## EuEr2S4 in Pnma
r²SCAN results
electron effective mass along b: 0.36 m_e
electron effective mass along [001]: 0.75 m_e
electron effective mass along the a axis: 1.5 m_e

## TaS3 in P21/m
r2SCAN+rVV10 results
mass density: 6.37 g/cm^3
cohesive energy: 5.31 eV atom⁻¹
density of states at the Fermi energy: 0.226 per eV per atom
expt.: TaS3 (phase not stated): density = 5.959 g/cm³ (x-ray)

## tetradymite Bi<sub>2</sub>Te<sub>2</sub>S
r2SCAN+SOC results
remark: The undoped crystal's own electrons and holes change the coefficient by 10 μV/K or more up to 10¹⁸ per cm³ at 300 K, up to 10¹⁹ at 600 K and up to 10²⁰ at 900 K, and the second set's often at heavier doping and lower temperature too. Those values, of which some even have their sign reversed, hang on the gap, and on giving electrons and holes the same relaxation time. r2SCAN usually makes a gap too narrow. HSE06 gives these bands a gap of 0.18 eV
intrinsic carrier density at 300 K: 1.7e+17 cm⁻³
intrinsic carrier density at 600 K: 3.5e+18 cm⁻³
intrinsic carrier density at 900 K: 1.4e+19 cm⁻³

## Nb<sub>2</sub>NiRuSn<sub>2</sub> in No. 122, nitrogen replacing tin (N<sub>Sn</sub>), growth conditions giving the lowest defect formation energy
r2SCAN with HSE06 band edges results
remark: further charges may be stable
formation energy E<sub>f</sub> of the defect with charge +1 for a Fermi level at the top of the valence band: 5.64 eV
formation energy E<sub>f</sub> of the defect with charge 0 for a Fermi level at the top of the valence band: 6.01 eV
formation energy E<sub>f</sub> of the defect with charge -3 for a Fermi level at the top of the valence band: 7.81 eV